Formula	Symmetry	Method	Colour CIELAB (L*)	Colour CIELAB (a*)	Colour CIELAB (b*)	Colour CIELAB (C*)
orthorhombic CuNiSn4Sr2	#38	r2SCAN meta-GGA	73	0.00	-3	3